According to DFT-r2SCAN, Pd12Au6In (R-3) has a cell volume (hexagonal axes) of 907.4 Å³, a number of formula units Z of 3 and a volume per atom of 15.92 Å³.
At the PET-OMAD-S (machine-learned potential) level, orthorhombic MoPd₄Ag (Pmmm) shows a cell volume (6 atoms) of 89.21 Å³.